{"formula": "C2NY6", "sg": "C2/m", "xc": "r2SCAN+rVV10", "d(log moment)/d(log volume)": 1.74, "bulk modulus B [GPa]": 70.0}
{"formula": "LaMn4Si4Y", "sg": "P4/mmm", "xc": "r2SCAN", "d(log moment)/d(log volume)": 0.80, "bulk modulus B [GPa]": 88.5}
{"formula": "CLaSi2V2", "sg": "P4/mmm", "xc": "r2SCAN", "d(log moment)/d(log volume)": 2.62, "bulk modulus B [GPa]": 143}
{"formula": "GaSb5Ti10", "sg": "I422", "xc": "r2SCAN", "d(log moment)/d(log volume)": 5.70, "bulk modulus B [GPa]": 123}
{"formula": "CaCr4C4", "sg": "I4/m", "xc": "r2SCAN", "d(log moment)/d(log volume)": 2.64, "bulk modulus B [GPa]": 186}